Calculated properties

Compound  Space group  Method  Result
OS3Sr4  Pm-3m  DFT-PBE  volume of the unit cell (8 atoms) 206.3 Å³; volume per atom 25.79 Å³
NaAlF4 (sodium tetrafluoroaluminate)  P21/c  DFT-r2SCAN  unit cell volume 136.8 Å³; number of atoms in the cell 12
K3Sc4Zr8O8N8  R3m  DFT-r2SCAN  unit-cell volume (hexagonal axes) 1241 Å³; number of atoms in the cell 93
FeGa2Mn  Fm-3m  DFT-HSE06  cell volume V (Z = 4) 234.9 Å³
Au4BeS6  R-3m  DFT-PBE  unit cell volume (hexagonal axes) 783.9 Å³; number of formula units Z 3
CoLa3O6S3W  P63/m  DFT-r2SCAN  cell volume (Z = 2) 422.5 Å³
Si3Ge2Sn  P3m1  GFN1-xTB (tight binding)  cell volume (Z = 1) 144.7 Å³
Ga2SiSe  I-42d  MACE-MPA-0+D3(BJ) (machine-learned potential)  volume of the unit cell 364.0 Å³; number of atoms in the cell 16
Be2PSb3Si2  C2  DFT-r2SCAN  volume of the conventional unit cell 357.4 Å³; number of formula units Z 2; volume per atom 22.34 Å³
Nb6TaTi  Amm2  SG4  unit cell volume 278.9 Å³; number of formula units Z 2
InN (indium nitride)  F-43m  DFT-r2SCAN  volume of the conventional unit cell (Z = 4) 124.9 Å³
PoSn  Fm-3m  r2SCAN+rVV10  cell volume V (Z = 4) 269.7 Å³; volume per atom 33.71 Å³
AgFRaS  P4/nmm  HISS  cell volume V (Z = 2) 178.9 Å³
Cd3MgTe4  P3m1  DFT-HSE06  volume of the conventional unit cell (8 atoms) 279.8 Å³
Pd3InSn2  P-6m2  DFT-PBEsol  unit cell volume 120.2 Å³; number of atoms in the cell 6
Ba3Nd2O6  R-3  DFT-r2SCAN  unit cell volume (hexagonal axes) 719.1 Å³; number of atoms in the cell 33; volume per atom 21.79 Å³